At the r2SCAN level, Cu8GaAl2 (C2/m) shows an energy above hull of 25 meV/atom, a cohesive energy of 3.90 eV/atom, a states at Fermi level of 0.27 per eV per atom, an unenhanced Sommerfeld coefficient of 6.9 mJ/(mol K²) and a density of 7.82 g/cm³.
At the a learned potential, harmonic, on a structure that the potential relaxed and DFT didn't level, YFeF₅ (C2/c) shows a ratio of the lowest phonon gap's upper edge to its lower (1 if there is no gap) by a learned potential of 1, a zero-point energy by a learned potential of 47.8 meV per atom and a vibrational entropy at 298 K by a learned potential of 182.7 J/(mol K).
At the r2SCAN level, Pd2Pt4Sn (P1) shows an energy above hull of 62 meV/atom, a cohesive energy of 5.10 eV/atom, a states at Fermi level of 0.95 per eV per atom, an unenhanced Sommerfeld coefficient of 15.68 mJ/(mol K²), a density of 16.71 g/cm³ and a formation energy with spin-orbit coupling of -0.199 eV/atom.
According to PBEsol+DMFT, Ti₂CrIr (Fm3̄m) has an electronic heat capacity coefficient γ of 10.816 mJ/(mol K²).
According to r2SCAN, La3Fe13B2 (P6/mmm) has an energy above hull of 110 meV/atom, a cohesive energy of 4.69 eV/atom, a states at Fermi level of 0.61 per eV per atom, an unenhanced Sommerfeld coefficient of 26.1 mJ/(mol K²) and a density of 7.37 g/cm³.
At the PBEsol+DMFT level, Ni₃Sb (P6₃/mmc) shows an electronic heat capacity coefficient γ of 11.944 mJ/(mol K²).
According to PET-OMAD-S (machine-learned potential), PtPd (Pmmn) has a lowest optical phonon at the zone centre (negative if imaginary) of 90.69 cm⁻¹, a mean linear thermal expansion coefficient at 300 K of 11.47 10⁻⁶/K, a mean Grüneisen parameter at 300 K of 3.011, a heat capacity at constant pressure at 300 K of 49.44 J/(mol K) and an entropy at 298.15 K of 75.00 J/(mol K).
According to r2SCAN, SrLaAgAu (Amm2) has an energy above hull of 47 meV/atom, a cohesive energy of 3.55 eV/atom, a states at Fermi level of 0.74 per eV per atom, an unenhanced Sommerfeld coefficient of 7.00 mJ/(mol K²), a density of 7.60 g/cm³ and a formation energy with spin-orbit coupling of -0.558 eV/atom.
At the PBEsol+DMFT level, NiNb (Pm3̄m) shows an electronic heat capacity coefficient γ of 8.284 mJ/(mol K²).
At the r2SCAN level, Ca2Pt2Ag (C2/c) shows an energy above hull of 30 meV/atom, a cohesive energy of 4.47 eV/atom, a states at Fermi level of 0.29 per eV per atom, an unenhanced Sommerfeld coefficient of 3.40 mJ/(mol K²), a density of 8.94 g/cm³ and a formation energy with spin-orbit coupling of -0.755 eV/atom.
At the r2SCAN level, Ca₃Ag₅F₁₂ (P6̄2m) shows an energy above hull of 91 meV/atom, a cohesive energy of 4.04 eV/atom, a states at Fermi level of 0.22 per eV per atom, an unenhanced Sommerfeld coefficient of 10.2 mJ/(mol K²) and a density of 5.13 g/cm³.
According to r2SCAN, TiRuRhAl (P4mm) has a lowest optical phonon at the zone centre (negative if imaginary) of 155.4 cm⁻¹, a mean linear thermal expansion coefficient at 300 K of 7.025 10⁻⁶/K, a thermal expansion coefficient across the c axis at 300 K of 6.838 10⁻⁶/K, a thermal expansion coefficient along the c axis at 300 K of 7.400 10⁻⁶/K, a mean Grüneisen parameter at 300 K of 1.751 and a heat capacity at constant pressure at 300 K of 90.56 J/(mol K).
At the r2SCAN level, Ag₃Pb₄F₁₂ (Im3̄) shows an energy above hull of 86 meV/atom, a cohesive energy of 3.59 eV/atom, a states at Fermi level of 0.65 per eV per atom, an unenhanced Sommerfeld coefficient of 28.9 mJ/(mol K²), a density of 6.25 g/cm³ and a formation energy with spin-orbit coupling of -1.910 eV/atom.
At the r2SCAN level, Ag9In4 with Ga on 3 of 16 In sites shows a volume change on forming from the elements of -5.99 %, a heat of formation of -0.0457 eV/atom and an energy above competing phases of 0.0018 eV/atom.
At the PBEsol+DMFT level, LaLuCo₂Si₂ (Imma) shows an electronic heat capacity coefficient γ of 7.122 mJ/(mol K²).
At the r2SCAN+rVV10, harmonic level, La₄N₃F (Cmmm) shows a ratio of the lowest phonon gap's upper edge to its lower (1 if there is no gap) by r2SCAN of 1, a zero-point energy by r2SCAN of 37.6 meV per atom and a vibrational entropy at 298 K by r2SCAN of 237.6 J/(mol K).
At the r2SCAN level, CuNb2Te4 (C2/m) shows an energy above hull of 77 meV/atom, a cohesive energy of 4.09 eV/atom, a states at Fermi level of 0.48 per eV per atom, an unenhanced Sommerfeld coefficient of 7.98 mJ/(mol K²), a density of 7.54 g/cm³ and a formation energy with spin-orbit coupling of -0.397 eV/atom.
According to PBEsol+DMFT, Ni₅PdAgBi (Amm2) has an electronic heat capacity coefficient γ of 56.000 mJ/(mol K²).
At the r2SCAN level, Ti4CrPd3 (P4/mmm) shows an energy above hull of 41 meV/atom, a cohesive energy of 4.72 eV/atom, a states at Fermi level of 0.68 per eV per atom, an unenhanced Sommerfeld coefficient of 12.88 mJ/(mol K²) and a density of 7.65 g/cm³.
According to r2SCAN, BaMg3Pd2 (Cmcm) has an energy above hull of 56 meV/atom, a cohesive energy of 3.03 eV/atom, a states at Fermi level of 0.57 per eV per atom, an unenhanced Sommerfeld coefficient of 8.04 mJ/(mol K²) and a density of 5.00 g/cm³.
At the r2SCAN level, ZnTi₂O₂(PO₄)₂ (Fdd2) shows an isochoric heat capacity (50 K) of 40 J/(mol K), an isochoric heat capacity (100 K) of 104 J/(mol K), an isochoric heat capacity (200 K) of 195 J/(mol K), an isochoric heat capacity (298 K) of 250 J/(mol K), an isochoric heat capacity (600 K) of 327 J/(mol K) and an isochoric heat capacity (1000 K) of 356 J/(mol K).
According to PBEsol+DMFT, ZrPtPdZn (F4̄3m) has an electronic heat capacity coefficient γ of 5.792 mJ/(mol K²).
According to PBEsol+DMFT, Ni₆CuAgAl₄ (I4/mmm) has an electronic heat capacity coefficient γ of 14.88 mJ/(mol K²).
According to r2SCAN, CrNi₅Rh₂ (Pbam) has an energy above hull of 57 meV/atom, a cohesive energy of 4.70 eV/atom, a states at Fermi level of 1.17 per eV per atom, an unenhanced Sommerfeld coefficient of 22.08 mJ/(mol K²) and a density of 9.75 g/cm³.
According to r2SCAN, harmonic, TiTa2B4 (Immm) has a ratio of the lowest phonon gap's upper edge to its lower (1 if there is no gap) by r2SCAN of 1.05, a zero-point energy by r2SCAN of 83.5 meV per atom and a vibrational entropy at 298 K by r2SCAN of 102.2 J/(mol K).
According to r2SCAN+rVV10, a-Al₀.₈₉La₀.₁₁O₁.₅ (remark: a learned potential made the glass) has a vibrational entropy at 300 K of 1.73 k_B per atom and a zero-point energy of 86.9 meV/atom.
At the r2SCAN, harmonic, at constant volume level, Rb₂PdCl₃F (Amm2) shows a harmonic heat capacity at 298 K by r2SCAN of 163.8 J/(mol K).
According to r2SCAN, Y₄Sn₂N (I4/mmm) has an energy above hull of 40 meV/atom, a cohesive energy of 5.12 eV/atom, a states at Fermi level of 0.75 per eV per atom, an unenhanced Sommerfeld coefficient of 12.46 mJ/(mol K²), a density of 5.73 g/cm³ and a formation energy with spin-orbit coupling of -1.148 eV/atom.
According to r2SCAN, Y₂MnGa₁₀ (I4/mmm) has an energy above hull of 71 meV/atom, a cohesive energy of 3.41 eV/atom, a states at Fermi level of 0.26 per eV per atom, an unenhanced Sommerfeld coefficient of 7.9 mJ/(mol K²) and a density of 6.38 g/cm³.
According to PBEsol+DMFT, Ti₂VMoTe₈ (Pmm2) has an electronic heat capacity coefficient γ of 21.06 mJ/(mol K²).
According to r2SCAN, CrB-type yttrium monosilicide (YSi) has a specific heat at 300 K of 0.401 J/(g K) and an electrons part of heat capacity of 0.6 J/(mol K).
At the r2SCAN level, CaRuB₄ (Pbam) shows an energy above hull of 27 meV/atom, a cohesive energy of 5.97 eV/atom, a states at Fermi level of 0.32 per eV per atom, an unenhanced Sommerfeld coefficient of 4.56 mJ/(mol K²) and a density of 5.05 g/cm³.